Calculated properties

Task: estimate the DFT (r2SCAN) result for copper(I) hexafluoroarsenate (P-31c).
Answer: hole effective mass in the ab plane 25 m₀ and c-axis hole effective mass 7.5 m₀

Task: estimate the DFT (r2SCAN) result for InCa2O3F (P4/nmm).
Answer: hole effective mass in the ab plane 0.57 m₀

Q: What does r²SCAN+U give for magnesium ferrite (P4_122)?
A: The hole effective mass in the ab plane is 3.8 m₀ and the c-axis hole effective mass is 5.8 m₀.

Q: What does DFT (r2SCAN) give for cadmium tellurate (P2/c)?
A: The c-axis hole effective mass is 1.7 m₀, the effective hole mass mh along the reciprocal axis a* is 2.2 m₀ and the b-axis hole effective mass is 3.2 m₀.

Q: What does DFT (r2SCAN) give for CuInZrSe3 (Cmcm)?
A: The b-axis hole effective mass is 0.27 m₀, the c-axis hole effective mass is 0.39 m₀ and the effective hole mass parallel to a is 0.62 m₀.

Q: What does DFT (r2SCAN) give for LiTaO3 (P4mm)?
A: The hole effective mass in the ab plane is 2.4 m₀ and the c-axis hole effective mass is 1.1 m₀.

Q: What does r²SCAN+rVV10 give for Ce2CaBr6 (C2/m)?
A: The b-axis hole effective mass is 2.9 m₀, the hole band mass in a direction inclined at 3° to [100] is 3.4 m₀ and the hole mass 3° off the ab-plane normal is 17 m₀.

Task: estimate the DFT (r2SCAN) result for VRb3O3S (P2_1/m).
Answer: b-axis hole effective mass 6.3 m₀ and hole band mass in a direction inclined at 21° to [100] 48 m₀

Task: estimate the r²SCAN+rVV10 result for YLa3Rb4S8 (R-3m).
Answer: hole effective mass in the ab plane 1.0 m₀ and c-axis hole effective mass 4.2 m₀

Q: What does DFT (r2SCAN) give for RbFr3F4 (Cmmm)?
A: The effective hole mass parallel to a is 1.4 m₀, the c-axis hole effective mass is 1.4 m₀ and the b-axis hole effective mass is 10 m₀.

Q: What does r²SCAN+U give for CrBi2TlO6 (R3)?
A: The hole effective mass in the ab plane is 2.4 m₀ and the c-axis hole effective mass is 5.4 m₀.

Task: estimate the DFT (r2SCAN) result for Fr3LuP2O8 (P-3m1).
Answer: hole effective mass in the ab plane 18 m₀ and c-axis hole effective mass 5.2 m₀

Q: What does r²SCAN+rVV10 give for ordered Cs3AuBr1.5Cl0.5 (C2/m)?
A: The b-axis hole effective mass is 3.0 m₀ and the effective hole mass along a direction tilted 2° from the c axis is 14 m₀.

Task: estimate the r²SCAN+U result for Li2InCrO4 (I-4m2).
Answer: hole effective mass in the ab plane 3.4 m₀ and c-axis hole effective mass 8.0 m₀

Q: What does DFT (r2SCAN) give for RhYLa2O6 (P2_1/c)?
A: The hole mass 5° off the ab-plane normal is 3.6 m₀, the b-axis hole effective mass is 3.7 m₀ and the hole band mass in a direction inclined at 5° to [100] is 4.6 m₀.

Task: estimate the DFT (r2SCAN) result for CrGaS3 (C2/c).
Answer: hole effective mass along a direction 2° from [101] 1.1 m₀, b-axis hole effective mass 3.1 m₀ and effective hole mass along a direction tilted 22° from the c axis 8.9 m₀